Simulation summary

CaPbGeO<sub>4</sub> (Pnma, No. 62) by DFT-PBEsol => net magnetization 0.00 μ_B/atom
MgAl<sub>2</sub>SiP<sub>4</sub> (Pmc2<sub>1</sub>, No. 26) by r2SCAN+rVV10 => net magnetization 0.00 μ_B/atom
V<sub>6</sub>CrMn<sub>2</sub> (C2/m, No. 12) by DFT-r2SCAN => net magnetization 0.00 μ_B/atom
K<sub>2</sub>AgBr<sub>4</sub> (P4/mmm, No. 123) by r2SCAN+rVV10 => net magnetization 0.00 μ_B/atom
WCo3, (100) film, about 8 Å thick ({0001} on the underlying hexagonal axes) by DFT-r2SCAN => net magnetization 0.65 μ_B/atom
Tl-2201 (Tl<sub>2</sub>Ba<sub>2</sub>CuO<sub>6</sub>) (I4/mmm, No. 139) by r2SCAN+U => net magnetization 0.00 μ_B/atom
PbMo<sub>3</sub>(BO<sub>3</sub>)<sub>4</sub> (C2, No. 5) by r2SCAN+U => net magnetization 0.00 μ_B/atom
Rb<sub>2</sub>Ba<sub>3</sub>Fe<sub>4</sub>WO<sub>13</sub> (P6<sub>3</sub>mc, No. 186) by r2SCANh (remark: the magnetic order is undecided) => net magnetization 0.00 μ_B/atom
Mn2Pd3Ni (C2/m) by DFT-r2SCAN => net magnetization 1.64 μ_B/atom
CrZr<sub>2</sub>NbN<sub>4</sub> (I-4m2, No. 119), AFM, alternating (101) planes by DFT-PBEsol => net magnetization 0.00 μ_B/atom
La<sub>2</sub>CoSnO<sub>6</sub> (P2<sub>1</sub>/c, No. 14) by r2SCAN+U+rVV10 => net magnetization 0.00 μ_B/atom
WPtRhCo (Pma2), 2 + 2 superlattice by DFT-PBEsol => net magnetization 0.16 μ_B/atom
NaAg2Te2 (P-3m1) by optB86b-vdW => net magnetization 0.00 μ_B/atom
Hf<sub>2</sub>Nb<sub>2</sub>C<sub>3</sub> (R-3m, No. 166) by DFT-r2SCAN => net magnetization 0.00 μ_B/atom
CdCoFeF6 (P42nm) by r2SCAN+U => net magnetization 0.11 μ_B/atom
Tl<sub>5</sub>FeBr<sub>8</sub> (I-4, No. 82) by r2SCAN+U+rVV10 => net magnetization 0.00 μ_B/atom